Simulation summary

r2SCAN predicts that Ta3MoMn8 (space group P3m1) has a volume of 14.1 Å³/atom.
MACE-MPA-0 (machine-learned potential) gives Ag2BiGaS4 (space group I-42m) a formation energy of -0.34 eV/atom.
r2SCAN predicts that IrSi (space group Pm$\bar{3}$m) has a calculated band gap of 0.00 eV.
HSE06 predicts that free carriers (electrons) in AlEr$_{3}$C (space group Pm$\bar{3}$m) has a Seebeck coefficient at 600 K (doping 1e+18 per cm³) of -31 μV/K, a Seebeck coefficient at 600 K (doping 1e+19 per cm³) of -32 μV/K, a Seebeck coefficient at 600 K (doping 1e+20 per cm³) of -41 μV/K and a Seebeck coefficient at 600 K (doping 1e+21 per cm³) of -44 μV/K.